Na2H2ClF3 (Pm, monoclinic)
functional: G0W0+BSE
binding energy E_b of the lowest-energy direct exciton: 1.509 eV
lowest bright exciton energy: 7.510 eV
n at 589 nm including e–h interaction: 1.414

CoSn4 (Ccce, orthorhombic)
functional: r2SCAN
Co 3d partial density of states at the Fermi level per eV per Co atom: 0.61
Sn 5s partial density of states at the Fermi level per eV per Sn atom: 0.074
Sn 5p partial density of states at the Fermi level per eV per Sn atom: 0.24

YPuNBr3 (C2/m, monoclinic)
functional: r²SCAN+rVV10
conduction-band effective mass: 2.50 mₑ

Li7MgMn6S7Br7 (P3, trigonal)
functional: r²SCAN+U+rVV10
magnetization M: 0.00 μ_B/atom

SrMo(BO3)2 (R-3, rhombohedral)
functional: r²SCAN+U
band gap pressure coefficient: 0.2 meV/GPa
theoretical bandgap volume deformation potential α_V: -0.02 eV
theoretical volume deformation potential of the minimum direct band gap: -0.53 eV
fractional change in magnetic moment per fractional change in volume: 0.08
bulk modulus: 113 GPa

SrCa2B18 (P4/mmm)
functional: r2SCAN
reflectivity at 450 nm: 35 %
reflectivity at 550 nm: 30 %
reflectivity at 633 nm: 28 %
reflectivity at 650 nm: 28 %

Fd-3m ZnRh2O4 (100) covered by P-6m2 TaN (10-10)
functional: r²SCAN+rVV10 with HSE06 band edges
remark: this method failed a lab check: a barrier's change between two metals on one substrate
Φ_Bn: 1.63 eV
Φ_Bp: 1.30 eV

SrNiAuGa2 (P4/nmm, tetragonal)
functional: r2SCAN
interband part of Im ε(ω) at a photon energy of 0.5 eV: 53
interband part of Im ε(ω) at a photon energy of 0.75 eV: 46
interband part of Im ε(ω) at a photon energy of 1 eV: 44
interband part of Im ε(ω) at a photon energy of 1.25 eV: 25
interband part of Im ε(ω) at a photon energy of 1.5 eV: 26
interband part of Im ε(ω) at a photon energy of 2 eV: 13

Cd2Hg4S3Se3 (P3m1, trigonal), +1.2% biaxial strain in the (0001) plane
functional: Stillinger-Weber (force field)
cell volume per atom: 26.8 A^3/atom

Ce2NiB10 (Pbam, orthorhombic)
functional: r2SCAN
avg. Im ε_inter for λ from 800 to 2500 nm: 27

Fe2PtCu8 (C2/m, monoclinic)
functional: PBEsol+DMFT
largest lasting magnetic moment of any d shell in the paramagnetic regime: 2.385 Bohr magnetons
largest instantaneous d-shell moment m_inst: 2.632 Bohr magnetons

AgCuIn2S4 (I-4, tetragonal)
functional: r²SCAN shifted to the HSE06 gap
theoretical absorption onset relative to the band gap: 0.05 eV
direct optical absorption onset E_onset at 10 μm⁻¹: 2.53 eV
α_dir(589 nm): 7.5 per μm
ideal solar conversion efficiency of a 0.5 micron thick PV cell without phonon-assisted absorption: 31.6 %